Simulation summary

crystal & space group & functional & result \\
\hline
cubic Hf$_3$TaCN$_3$ & Pm$\bar{3}$m, no. 221 & DFT-r2SCAN & cell volume (8 atoms) 92.26 Å³ \\
trigonal Ba$_3$As$_2$ & P$\bar{3}$m1, no. 164 & DFT-r2SCAN & cell volume 191.0 Å³; number of formula units Z 1 \\
double perovskite MoCoBa2O6 & - & DFT-r2SCAN & cell volume 523.0 Å³; number of formula units Z 4; volume per atom 13.07 Å³ \\
tetragonal InBa$_2$NbO$_6$ & P4/mmm, no. 123 & DFT-PBEsol & cell volume 142.6 Å³; number of formula units Z 1; volume per atom 14.26 Å³ \\
monoclinic SbI$_3$ & P2$_1$/c, no. 14 & r²SCAN+D4 & cell volume 680.5 Å³; number of atoms in the cell 16 \\
rhombohedral Rb$_4$HgP$_2$ & R$\bar{3}$m, no. 166 & DFT-r2SCAN & cell volume (hexagonal axes, Z = 3) 845.4 Å³; volume per atom 40.26 Å³ \\
orthorhombic HfWPt$_4$ & Pmmm, no. 47 & r²SCAN-L & cell volume 97.30 Å³; number of formula units Z 1 \\
CaNiN & P4/mmm & DFT-PBEsol & cell volume 43.64 Å³; number of atoms in the cell 3; volume per atom 14.55 Å³ \\